Task: estimate the DFT-PBE result for AuK4Ni6Si2 (space group R-3m).
Answer: unit cell volume (hexagonal axes, Z = 3) 771.4 Å³ and volume per atom 19.78 Å³

Q: What does PET-OMat-S (machine-learned potential) give for Sc6CoNi (space group Pmmm)?
A: The unit cell volume is 162.7 Å³ and the number of formula units Z is 1.